ZnSiAsP (I212121); r²SCAN; lattice dilation term of the bandgap temperature coefficient at 300 K: 0.01 meV/K; band gap shift due to zero-point lattice expansion: 8 meV; band gap shift at 300 K due to zero-point and thermal lattice expansion: 9 meV
HgCd3S4 (P-43m); r²SCAN; lattice dilation term of the bandgap temperature coefficient at 300 K: -0.02 meV/K; band gap shift due to zero-point lattice expansion: -9 meV; band gap shift at 300 K due to zero-point and thermal lattice expansion: -10 meV